{"formula": "cubic Y₂ZnGa", "sg": "Fm3̄m, no. 225", "xc": "DFT (r2SCAN)", "4p-projected electron count per Ga site in the occupied bands": 2.6, "Ga 4p-band center vs. E_F (occupied states) [eV]": -1.87}
{"formula": "GaN", "case": "Li_Ga–C_N", "xc": "hybrid DFT (HSE06)", "remark": "C_N–Li_Ga can rearrange into a lower defect", "trap level E_t − E_v (+1/-2) [eV]": 1.45, "trap depth E_c − E_t (+1/-2) [eV]": 1.75}
{"formula": "cubic BaMgZnAl", "sg": "F4̄3m, no. 216", "case": "at 1.5 GPa", "xc": "DFT-PBEsol", "wavenumber of the lowest-lying optical phonon at the Brillouin zone centre (negative if imaginary) [cm-1]": 98.43}
{"formula": "tetragonal CoPd₃", "sg": "P4/mmm, no. 123", "xc": "DFT (r2SCAN)", "μ_0M [T]": 0.62, "electron spin polarisation at ε_F [%]": -66, "experiment": "CoPd3 (phase not stated): saturation moment per atom = 0.85 μB (extrapolated to 0 K and infinite field, magnetic induction)"}
{"formula": "orthorhombic CdZnSb₂", "sg": "Pca2₁, no. 29", "xc": "DFT (r2SCAN)", "magnetization M [μB/atom]": 0.00}
{"formula": "triclinic NaNd(SO₄)₂", "sg": "P1̄, no. 2", "xc": "DFT (r2SCAN)", "Fröhlich α (electrons)": 6.03, "valence-band Fröhlich constant": 10.5, "⟨ħω_LO⟩ [meV]": 52}
{"formula": "orthorhombic V₁₂NiPt₃", "sg": "Pmmm, no. 47", "xc": "DFT (r2SCAN)", "largest local spin moment inside an integration sphere [Bohr magnetons]": 0.66}
{"formula": "triclinic Re₄O₉Cl₈", "sg": "P1̄, no. 2", "xc": "r2SCAN+rVV10", "effective electron mass at 9° to the [110] direction [m_e]": 19, "effective electron mass at 8° to the [11̄0] direction [m_e]": 25}